Within r2SCAN, Pt2ZnAl2 (P4/mbm) is found to have a cell volume per atom of 15.3 A^3/atom.